DFT results

Calculations on Zr₂TaC₂N (space group I4/mmm, No. 139) with GGA-PBEsol yield a conventional cell volume (12 atoms) of 142.3 Å³.
Calculations on TiVGe₂Si₂ (space group F222, No. 22) with GGA-PBEsol yield a volume of the conventional unit cell of 335.1 Å³, a number of formula units Z of 4 and a volume per atom of 13.96 Å³.
Calculations on LaSc₃Co₄Ge₂Si₂ (space group I4mm, No. 107) with r²SCAN yield a unit cell volume of 407.4 Å³, a number of formula units Z of 2 and a volume per atom of 16.97 Å³.
Calculations on A15 Mo3Al (space group Pm-3n) with GGA-PBEsol yield a volume of the conventional unit cell (8 atoms) of 118.8 Å³.